DFT results

Task: estimate the r²SCAN+rVV10 result for Nd3TiAs5 (space group P6_3/mcm, No. 193).
Answer: volume 22.1 Å³ per atom

Q: What does r²SCAN+rVV10 give for NaErMgCl6 (space group Cc, No. 9)?
A: The volume is 24.6 Å³ per atom.